DFT results

Q: What does r2SCAN give for InGe2 (C2/m)?
A: The unit-cell volume is 1832 Å³ and the number of formula units Z is 24.

Task: estimate the PBEsol result for Mg3CdPdPtCu6 (R3m).
Answer: cell volume V (hexagonal axes) 526.6 Å³ and number of formula units Z 3

Q: What does HSE06 give for UCo2P2 (P4/nmm) (remark: doubtful)?
A: The unit cell volume is 138.3 Å³, the number of formula units Z is 2 and the volume per atom is 13.83 Å³.

Task: estimate the PBE result for cubic BaTiO3 (Pm-3m).
Answer: cell volume V (5 atoms) 64.83 Å³

Task: estimate the r2SCAN result for CrOs2Rh2 (R-3m).
Answer: cell volume (hexagonal axes, 15 atoms) 207.6 Å³

Task: estimate the MEAM (force field) result for iron palladium (R-3m).
Answer: cell volume (hexagonal axes, Z = 3) 82.11 Å³

Task: estimate the MACE-MPA-0 (machine-learned potential) result for Cu6TaVTe8 (P-4m2).
Answer: cell volume V 432.6 Å³, number of formula units Z 1 and volume per atom 27.04 Å³

Task: estimate the r2SCAN+rVV10 result for LuTh2H6 (I4/mmm).
Answer: unit cell volume 224.1 Å³, number of atoms in the cell 18 and volume per atom 12.45 Å³

Q: What does PBEsol+D3 give for tetragonal SiS2 (I-42d) (remark: doubtful: it relaxed to a cell whose proportions differ from the given one's by over 8%)?
A: The volume of the unit cell (12 atoms) is 247.2 Å³.

Q: What does r2SCAN+rVV10 give for AgC2Sb (Cc)?
A: The unit cell volume is 1619 Å³ and the number of atoms in the cell is 96.

Q: What does PBEsol give for AgYO2 (P63/mmc)?
A: The cell volume (Z = 2) is 129.1 Å³.

Task: estimate the PET-OMat-S (machine-learned potential) result for Al6N3AsP2 (P31m).
Answer: unit cell volume 186.7 Å³, number of atoms in the cell 12 and volume per atom 15.56 Å³

Q: What does HSE06 give for MgCd3Ta2Pd18 (I4mm)?
A: The unit cell volume is 750.7 Å³ and the number of formula units Z is 2.

Task: estimate the r2SCAN+rVV10 result for MgZnGeSe4 (I-4).
Answer: cell volume V (14 atoms) 357.3 Å³

Task: estimate the PBE result for In3GaP4 (P-43m).
Answer: unit cell volume (8 atoms) 199.9 Å³

Q: What does HSE06 give for Zn4SiGeSe8 (I-4)?
A: The unit cell volume is 666.7 Å³ and the number of atoms in the cell is 28.